Computed values

| compound | space group | functional | average net Bader charge per Pd atom [e] | average net Bader charge per Pt atom [e] |
|---|---|---|---|---|
| Pd5Pt4 | I4/mmm | DFT (r2SCAN) | 0.07 | -0.09 |